{"compound": "NiPS", "space_group": "Pbcn, No. 60", "method": "r2SCAN+rVV10", "bulk modulus [GPa]": 75}
{"compound": "LiCa3Si2N5", "space_group": "C2/c", "method": "r²SCAN", "bulk modulus [GPa]": 115}
{"compound": "Co3Al", "space_group": "Cmcm", "method": "r²SCAN", "bulk modulus [GPa]": 178}
{"compound": "RuAlO₄", "space_group": "Cmmm, No. 65", "method": "r²SCAN", "bulk modulus [GPa]": 225}
{"compound": "MoCaF₅", "space_group": "P2₁/c, No. 14", "method": "r2SCAN+U", "bulk modulus [GPa]": 42}
{"compound": "AlPtFeTi", "space_group": "F4̄3m, No. 216", "method": "r²SCAN", "bulk modulus [GPa]": 179}
{"compound": "Mo₃Ag₂O₉", "space_group": "P3̄m1, No. 164", "method": "r²SCAN", "bulk modulus [GPa]": 230}
{"compound": "RhSb₃ (rhodium triantimonide)", "space_group": "Im3̄, No. 204", "method": "GGA-PBE", "bulk modulus [GPa]": 88, "lab value": "bulk modulus = 95 GPa (skutterudite, powder, 298 K, Birch fit below 10 GPa, B0' fixed at 6, high-pressure XRD)"}
{"compound": "YRuIr", "space_group": "Imma", "method": "r²SCAN", "bulk modulus [GPa]": 194}
{"compound": "La3Pd2Al4", "space_group": "C2/m", "method": "r²SCAN", "bulk modulus [GPa]": 71}
{"compound": "In5AlAs3Sb3", "space_group": "P3m1", "method": "GGA-PBEsol", "bulk modulus [GPa]": 50}
{"compound": "Na2MgZrSe4", "space_group": "P2/m", "method": "GGA-PBEsol", "bulk modulus [GPa]": 44}
{"compound": "In₂Ag₃MgY₃", "space_group": "Amm2, No. 38", "method": "r²SCAN", "bulk modulus [GPa]": 72}
{"compound": "Ti₂SiC", "space_group": "P6₃/mmc, No. 194", "method": "r²SCAN", "bulk modulus [GPa]": 175}
{"compound": "Ga₂Pt₂MgSc", "space_group": "P3̄m1, No. 164", "method": "r²SCAN", "bulk modulus [GPa]": 123}
{"compound": "ZnRh₄Zr₅", "space_group": "P4/mmm, No. 123", "method": "r²SCAN", "bulk modulus [GPa]": 159}
{"compound": "Mn2VGa", "space_group": "Fm-3m", "method": "r²SCAN", "bulk modulus [GPa]": 103}
{"compound": "Na₂Rb₄PAs", "space_group": "P6̄m2, No. 187", "method": "GGA-PBEsol", "bulk modulus [GPa]": 15}
{"compound": "Zr₂Mn₂CSi₂", "space_group": "I4/mmm, No. 139", "method": "GGA-PBEsol", "bulk modulus [GPa]": 192}
{"compound": "Ba₂Ta₆O₂₁Se₂", "space_group": "C2/m, No. 12", "method": "r²SCAN", "bulk modulus [GPa]": 140}
{"compound": "rhombohedral potassium iodate", "method": "r²SCAN", "bulk modulus [GPa]": 26}
{"compound": "Zr₄MgS₈", "space_group": "C2/m, No. 12", "method": "r²SCAN", "bulk modulus [GPa]": 53}
{"compound": "Zn4MnFe3O8", "space_group": "P1", "method": "r2SCAN+U", "bulk modulus [GPa]": 132}
{"compound": "Al₂GaCuCa", "space_group": "I4mm, No. 107", "method": "HSE06", "bulk modulus [GPa]": 71}